DFT results

[G0W0 from HSE06 (with r2SCAN's spin-orbit coupling added)] AgBiP2Se6 (space group R3), start: HSE06: lowest direct HSE06+G0W0 bandgap with SOC = 2.32 eV, smallest vertical gap relative to the band gap Eg, both from HSE06-based G₀W₀ with spin-orbit effects included = 0.11 eV